Simulation summary

We ran PBE on EuBi2O4I (space group P4/mmm) and found that its net moment per formula unit is 0.00 μB.
We ran r2SCAN on Mn2Fe3Al3 (space group C2/m, no. 12) and found that its net moment per formula unit is 12.77 μB.